crystal & symmetry & method & result \\
\hline
Sn$_{3}$Si$_{5}$ & P-43m & DFT-PBE & volume of the unit cell 206.4 Å³; number of formula units Z 1 \\
Bi4Ge5O14(CO4) & Pm & r²SCANh & unit cell volume (Z = 1) 397.9 Å³ \\
PrMnCoGe$_{2}$ & I-4m2 & DFT-r2SCAN & cell volume V (10 atoms) 179.5 Å³ \\
Sc$_{8}$In$_{23}$MoS$_{47}$Cl & P1 & DFT-r2SCAN & unit-cell volume (Z = 1) 1762 Å³ \\
ZnCd$_{4}$S$_{4}$Se & Cm & PET-MAD-S 1.6 (machine-learned potential) & conventional cell volume (20 atoms) 494.6 Å³ \\
CdTe2 & Pnnm & r²SCAN+rVV10 & unit cell volume (Z = 2) 190.4 Å³ \\
ScNi$_{3}$B$_{2}$ & P6/mmm & DFT-r2SCAN & unit cell volume 61.89 Å³; number of atoms in the cell 6; volume per atom 10.32 Å³ \\
rock-salt calcium telluride & - & DFT-PBEsol & conventional cell volume (8 atoms) 249.2 Å³ \\
Fe$_{3}$Co & Immm & MACE-MPA-0 (machine-learned potential) & unit cell volume 94.19 Å³; number of formula units Z 2 \\
TiNb2TaO8 & Pm & MACE-MPA-0 (machine-learned potential) & unit-cell volume 142.5 Å³; number of atoms in the cell 12 \\
Ir$_{2}$AgZn$_{5}$ & I4/mmm & DFT-PBEsol & unit cell volume (Z = 2) 220.7 Å³ \\
Ho$_{2}$AlSi$_{2}$ & Immm & DFT-r2SCAN & unit-cell volume (10 atoms) 198.9 Å³; volume per atom 19.89 Å³ \\
NbS$_{2}$ICl & P-1 & optB86b-vdW & volume of the unit cell 250.2 Å³; number of atoms in the cell 10 \\
NaBaHfBiO$_{6}$ & F-43m & MACE-MPA-0 (machine-learned potential) & unit-cell volume (Z = 4) 590.1 Å³ \\
ordered Sn$_{0.75}$Ge$_{0.25}$ & P3m1 & PET-OMat-S (machine-learned potential) & volume of the unit cell 133.8 Å³; number of atoms in the cell 4; volume per atom 33.44 Å³ \\
Rh$_{2}$Pt & I4/mmm & DFT-PBEsol & unit-cell volume (Z = 2) 84.03 Å³ \\
Pb$_{2}$HfSnO$_{6}$ & P4/mmm & DFT-PBEsol & unit-cell volume (10 atoms) 137.0 Å³ \\
Ag$_{8}$AuSc$_{7}$(SeO$_{4}$)$_{16}$ & C2/m & DFT-r2SCAN & volume of the conventional unit cell (Z = 2) 2822 Å³ \\
BaPtAs$_{2}$ & P2/m & DFT-HSE06 & cell volume V (Z = 1) 101.6 Å³ \\
cubic Laves phase LaNi$_{2}$ & - & DFT-HSE06 & volume of the unit cell (24 atoms) 392.6 Å³ \\
Rb$_{2}$SrIn & P4/mmm & HISS+SOC & cell volume V (4 atoms) 233.7 Å³ \\
Mg$_{6}$TiO$_{8}$ & Fm-3m & DFT-PBEsol & unit-cell volume 598.7 Å³; number of atoms in the cell 60; volume per atom 9.979 Å³ \\
GaAl$_{2}$BP$_{4}$ & Amm2 & WC & unit cell volume (Z = 2) 288.1 Å³ \\
LaAuGe & P6$_{3}$/mmc & DFT-PBE & unit cell volume 145.7 Å³; number of atoms in the cell 6 \\